DFT results

Y2MoO10Se2 (P-1, triclinic)
functional: r²SCAN
shear modulus: 43.8 GPa
Young's modulus: 111 GPa
Poisson ratio: 0.27
density: 4.86 g/cm³
hydrostatic bulk modulus: 80.5 GPa
universal anisotropy index: 0.61

Ga2Zn2MgY (P-3m1, trigonal)
functional: r²SCAN
shear modulus: 51.6 GPa
Young's modulus: 126 GPa
Poisson ratio: 0.22
density: 5.77 g/cm³
hydrostatic bulk modulus: 72.3 GPa
universal anisotropy index: 0.63

WCd8Hg3Te12 (P1, triclinic)
functional: r2SCAN+rVV10
shear modulus: 12 GPa
Young's modulus: 32 GPa

CaGeSe2 (Pmn2_1, orthorhombic)
functional: r2SCAN+rVV10
shear modulus: 31.2 GPa
Young's modulus: 77.3 GPa
Poisson ratio: 0.24
density: 4.58 g/cm³
hydrostatic bulk modulus: 49.0 GPa
universal anisotropy index: 1.0

MgSc2Ca (P4mm, tetragonal)
functional: r²SCAN
shear modulus: 20.4 GPa
Young's modulus: 52.0 GPa
Poisson ratio: 0.27
density: 2.30 g/cm³
hydrostatic bulk modulus: 38.2 GPa
universal anisotropy index: 3.2

calcium ruthenium trioxide (Cmcm, orthorhombic)
functional: r²SCAN
shear modulus: 92.3 GPa
Young's modulus: 236 GPa
Poisson ratio: 0.28
density: 5.63 g/cm³
hydrostatic bulk modulus: 173 GPa
universal anisotropy index: 0.49

BaIrSnGe (P4/nmm)
functional: r²SCAN
shear modulus: 29.3 GPa
Young's modulus: 75.5 GPa
Poisson ratio: 0.29
density: 7.99 g/cm³
hydrostatic bulk modulus: 58.3 GPa
universal anisotropy index: 1.3

C16H12N4O4Zn (C2/c, monoclinic)
functional: r2SCAN+rVV10
shear modulus: 8.6 GPa
Young's modulus: 23.2 GPa
Poisson ratio: 0.35
density: 1.77 g/cm³
hydrostatic bulk modulus: 18.3 GPa
universal anisotropy index: 4.2

ordered Zr0.5Ti1.5Se3 (R-3, rhombohedral)
functional: r²SCAN
shear modulus: 42.6 GPa
Young's modulus: 102 GPa
Poisson ratio: 0.20
density: 5.38 g/cm³
hydrostatic bulk modulus: 57.1 GPa
universal anisotropy index: 0.16

Al11PdLa (C2/m, monoclinic)
functional: r²SCAN
shear modulus: 39.7 GPa
Young's modulus: 104 GPa
Poisson ratio: 0.31
density: 3.98 g/cm³
hydrostatic bulk modulus: 87.8 GPa
universal anisotropy index: 0.77

RuMn4Ta5 (P4/mmm, tetragonal)
functional: r²SCAN
shear modulus: 126 GPa
Young's modulus: 326 GPa
Poisson ratio: 0.29
density: 14.1 g/cm³
hydrostatic bulk modulus: 259 GPa
universal anisotropy index: 0.35

Zn16Ca6N (Im-3m, cubic)
functional: r²SCAN
shear modulus: 30.4 GPa
Young's modulus: 78.8 GPa
Poisson ratio: 0.30
density: 5.28 g/cm³
hydrostatic bulk modulus: 64.8 GPa
universal anisotropy index: 1.7

Sn4IrRh3La2 (P-4m2, tetragonal)
functional: r²SCAN
shear modulus: 34.3 GPa
Young's modulus: 94.2 GPa
Poisson ratio: 0.37
density: 9.54 g/cm³
hydrostatic bulk modulus: 123 GPa
universal anisotropy index: 0.14

ZnAg2SiO4 (I-4, tetragonal)
functional: r²SCAN
shear modulus: 15.0 GPa
Young's modulus: 43.1 GPa
Poisson ratio: 0.44
density: 6.00 g/cm³
hydrostatic bulk modulus: 116 GPa
universal anisotropy index: 0.86

NbTa2Zr6C2N7 (R-3m, rhombohedral)
functional: r²SCAN
shear modulus: 178 GPa
Young's modulus: 440 GPa

ZnRu2Sc3 (P-3m1, trigonal)
functional: r²SCAN
shear modulus: 51.1 GPa
Young's modulus: 135 GPa
Poisson ratio: 0.32
density: 6.61 g/cm³
hydrostatic bulk modulus: 127 GPa
universal anisotropy index: 0.11

Ni3Cr4V8Si (Cmmm, orthorhombic)
functional: r²SCAN
shear modulus: 114 GPa
Young's modulus: 283 GPa

CoLa4Si (P-1, triclinic)
functional: r²SCAN
shear modulus: 13.8 GPa
Young's modulus: 36.8 GPa
Poisson ratio: 0.33
density: 6.06 g/cm³
hydrostatic bulk modulus: 36.3 GPa
universal anisotropy index: 3.3

InMgTm (P-62m, hexagonal)
functional: r²SCAN
shear modulus: 46.1 GPa
Young's modulus: 110 GPa
Poisson ratio: 0.20
density: 6.96 g/cm³
hydrostatic bulk modulus: 60.6 GPa
universal anisotropy index: 0.19

C10H14CdN8O2 (P-1, triclinic)
functional: r2SCAN+rVV10
shear modulus: 5.6 GPa
Young's modulus: 14.8 GPa
Poisson ratio: 0.33
density: 1.85 g/cm³
hydrostatic bulk modulus: 12.8 GPa
universal anisotropy index: 4.1

beta-gallium oxyhydroxide (Pmn2_1, orthorhombic)
functional: r2SCAN+rVV10
shear modulus: 106 GPa
Young's modulus: 260 GPa

BiSnIn (P6_3/mmc, hexagonal)
functional: r2SCAN+rVV10
shear modulus: 8 GPa
Young's modulus: 23 GPa

ordered IrGa0.5Al0.5 (P4/mmm, tetragonal)
functional: GGA-PBEsol
shear modulus: 84 GPa
Young's modulus: 227 GPa

Ti4AlN4 (I4/m, tetragonal)
functional: r²SCAN
shear modulus: 133 GPa
Young's modulus: 336 GPa